cubic CoMoNbTi (No. 216)
functional: DFT (r2SCAN)
bulk modulus B<sub>0</sub>: 186 GPa

Mg2InVN4 (Pmn21)
functional: DFT (r2SCAN)
energy separation ΔE to the next valence band: 0.24 eV

rhombohedral AlGa<sub>6</sub>Mg<sub>12</sub> (No. 148)
functional: DFT (r2SCAN)
mean atomic volume: 20 Å3/atom

Nb2VO6 (P42/mnm)
functional: r²SCAN+U
mean atoms-in-molecules (AIM) charge on Nb: 2.86 e
mean atoms-in-molecules (AIM) charge on V: 1.71 e
mean atoms-in-molecules (AIM) charge on O: -1.24 e

cubic IrCrNbTi (No. 216)
functional: DFT (r2SCAN)
distance between the nearest niobium and chromium atoms: 2.68 Å
distance between the nearest titanium and chromium atoms: 2.68 Å
distance between the nearest titanium and iridium atoms: 2.68 Å

rhombohedral ordered ZnSe<sub>0.25</sub>Te<sub>0.75</sub> (No. 160)
functional: DFT (PBEsol)
strong-absorption onset (α = 10 μm⁻¹): 2.362 eV
reflectance at 589 nm: 31.41 %
refractive index at 589 nm: 3.531
Im(ñ) at 589 nm: 0.250
refractive index at 193 nm: 1.444
Im(ñ) at 193 nm: 2.475

rhombohedral GaPd<sub>6</sub>Ba<sub>2</sub>P (No. 166)
functional: DFT (r2SCAN)
Im ε<sub>inter</sub> at ħω = 0.5 eV: 30
Im ε<sub>inter</sub> at ħω = 0.75 eV: 39
Im ε<sub>inter</sub> at ħω = 1 eV: 34
Im ε<sub>inter</sub> at ħω = 1.25 eV: 26
Im ε<sub>inter</sub> at ħω = 1.5 eV: 19
Im ε<sub>inter</sub> at ħω = 2 eV: 15

orthorhombic SnCa<sub>2</sub>S<sub>4</sub> (No. 62)
functional: r²SCAN+rVV10
vibrational contribution to the free energy at 50 K: 37 meV per atom
vibrational contribution to the free energy at 100 K: 33 meV per atom
vibrational contribution to the free energy at 200 K: 17 meV per atom
vibrational contribution to the free energy at 298 K: -10 meV per atom
vibrational contribution to the free energy at 600 K: -135 meV per atom
vibrational contribution to the free energy at 1000 K: -359 meV per atom

monoclinic CrBr<sub>2</sub> (chromium dibromide) (No. 12)
functional: r²SCAN+U+rVV10 and HSE06
centre of the most intense infrared absorption band: 240 1/cm
absolute infrared intensity of the most intense band: 146 km/mol
total integrated IR intensity: 268 km/mol
max. polar LO freq.: 292 1/cm

(100) tetragonal AlBaSiF surface (No. 129), 8.4 Å slab
functional: HISS
calculated lowest direct bandgap: 0.631 eV

(101) orthorhombic InAuCa surface (No. 62)
functional: DFT (r2SCAN)
electron work function: 3.0 eV

monoclinic Al<sub>2</sub>GaSb<sub>3</sub> (No. 9)
functional: r²SCAN+rVV10
b-axis hole mass m<sub>h</sub>,b: 0.33 m0
valence-band hole effective mass at an angle of 14° to a: 0.36 m0
valence-band hole effective mass at an angle of 14° to the reciprocal axis c*: 0.42 m0

tetragonal MnLa<sub>2</sub>BaS<sub>5</sub> (No. 140)
functional: DFT (r2SCAN)
distance between the nearest manganese and sulfur atoms: 2.34 Å
distance between the nearest lanthanum and sulfur atoms: 2.82 Å
distance between the nearest barium and sulfur atoms: 3.44 Å

trigonal V<sub>10</sub>Ge<sub>6</sub>C (No. 162)
functional: DFT (r2SCAN)
bulk modulus: 171 GPa

KGa3 (I-4m2)
functional: r²SCAN shifted to the HSE06 gap
refractive index extrapolated to infinite wavelength: 4.99
electronic dielectric constant: 24.9
refractive index at 589 nm: 5.26
birefringence Δn at long wavelengths: 0.583
optical anisotropy Δn (589 nm): 1.992
threshold energy for direct absorption of 1 per micrometer: 0.67 eV

TiTa2MoO6 (R3)
functional: vdW-DF2
calculated bandgap: 0.0 eV

monoclinic zirconium oxide (No. 14), silicon on the zirconium site next to calcium on the zirconium site
functional: DFT (r2SCAN)
E<sub>bind</sub> ((Ca<sub>Zr</sub>–Si<sub>Zr</sub>) (q = -2) from Ca<sub>Zr</sub> (q = -2) + Si<sub>Zr</sub> (q = 0), positive = bound): 0.63 eV

monoclinic Pb<sub>6</sub>S<sub>5</sub> (No. 12)
functional: DFT (r2SCAN)
calculated bandgap: 0.0 eV

hexagonal Pt<sub>2</sub>IrMg<sub>3</sub>Y<sub>3</sub> (No. 189)
functional: DFT (r2SCAN)
bare conduction-electron plasma energy E<sub>p</sub>: 3.11 eV
minimum unscreened plasma energy over polarizations: 2.52 eV
lowest plasmon excitation energy: 11.75 eV
localized surface plasmon resonance quality factor −ε<sub>1</sub>/ε<sub>2</sub> at 633 nm: 0.44
solar absorptance of an opaque sample: 40 %
visible transmittance T<sub>vis</sub> at a film thickness of 10 nm: 32 %

Pd3Cu2Ge (Cmmm), -3% uniaxial strain along [010]
functional: DFT (r2SCAN)
lowest zone-centre optic mode frequency (negative when imaginary): 87.19 1/cm

orthorhombic Ir<sub>3</sub>Ru<sub>2</sub>NiBa<sub>3</sub>As<sub>6</sub> (No. 22)
functional: SOGGA
density of states within about 0.4 eV of the Fermi energy: 0.579 states/eV per atom

hexagonal V<sub>3</sub>S<sub>4</sub> (trivanadium tetrasulfide) (No. 176)
functional: DFT (r2SCAN)
remark: In frozen waves, with the same functional and other k-points, the mode nearest to the one at 99 cm⁻¹ lies at 85, so that frequency is doubtful
wavenumber shift per unit pressure of the highest-lying mode: 5.6 cm-1/GPa
mode Grüneisen parameter of the highest-frequency phonon: 0.86
γ<sub>min</sub> for phonon modes with ω ≥ 50 cm-1: 0.58
bulk modulus (K): 57 GPa

tetragonal Hf<sub>5</sub>Te<sub>4</sub>(110)/monoclinic CaGa<sub>4</sub>O<sub>7</sub>(110) Schottky contact
functional: r²SCAN+rVV10 with HSE06 band edges
remark: this method failed a lab check: a barrier's change between two metals on one substrate
n-type barrier height: 0.449 eV
p-type barrier height: 4.04 eV

tetragonal Sn<sub>3</sub>Pd<sub>12</sub>Co (No. 123)
functional: DFT (r2SCAN)
calculated bandgap: 0.0 eV

monoclinic CuRb<sub>4</sub>F<sub>7</sub> (No. 12)
functional: DFT (r2SCAN)
energy above the ground-state hull: 62 meV per atom
cohesive energy (E<sub>coh</sub>): 3.63 eV atom⁻¹
volumetric mass density: 3.82 g cm⁻³

rocksalt yttrium mononitride
functional: DFT (r2SCAN)
m*<sub>DOS</sub> (electrons): 0.65 m0
conduction-band effective DOS at 300 K: 1.3e+19 cm^-3
hole effective mass: 0.51 m0
m*<sub>DOS</sub>,h: 1.3 m0
300 K effective density of valence-band states N<sub>V</sub>: 3.7e+19 cm^-3
energy separation ΔE to the next valence band: 0.00 eV

Lu6FeSb2 (P-62m)
functional: DFT (r2SCAN)
Im ε<sub>inter</sub> at ħω = 0.5 eV: 42
Im ε<sub>inter</sub> at ħω = 0.75 eV: 32
Im ε<sub>inter</sub> at ħω = 1 eV: 27
Im ε<sub>inter</sub> at ħω = 1.25 eV: 24
Im ε<sub>inter</sub> at ħω = 1.5 eV: 22
Im ε<sub>inter</sub> at ħω = 2 eV: 13

monoclinic CoNbTi<sub>4</sub> (No. 12)
functional: DFT (r2SCAN)
PDOS(E<sub>F</sub>) of titanium 3d orbitals per eV per atom of Ti: 1.10
PDOS(E<sub>F</sub>) of niobium 4d orbitals per eV per atom of Nb: 0.91
PDOS(E<sub>F</sub>) of cobalt 3d orbitals per eV per atom of Co: 0.33

monoclinic BiYCaSe<sub>4</sub> (No. 10)
functional: r²SCAN and r²SCAN+rVV10
static dielectric constant: 20

Cs2OsO2F4 (C2/m)
functional: hybrid DFT (HSE06)
mean atomic volume: 20 Å3/atom

trigonal ZnMg<sub>2</sub>As<sub>2</sub> (No. 156)
functional: DFT (r2SCAN)
maximum longitudinal piezoelectric stress coefficient: 1.67 C/m2
largest longitudinal piezoelectric modulus d: 19.8 pC/N
maximum shear piezoelectric coefficient d: 35.0 pC/N
magnitude of the hydrostatic piezoelectric strain constant: 7.0 pC/N
max. longitudinal piezo voltage constant g: 71.5 mV m/N
max. coupling kt²: 10.0 %

monoclinic In<sub>4</sub>AuPd<sub>2</sub> (No. 12)
functional: DFT (r2SCAN)
mean atomic volume: 22 Å3/atom